[r2SCAN] Nb8As3P5 [Cmm2], neutral phosphorus on the arsenic site (site 1 of 2), cell size N_atoms = 32: DOS near EF (about ±0.4 eV) = 0.250 states/eV per atom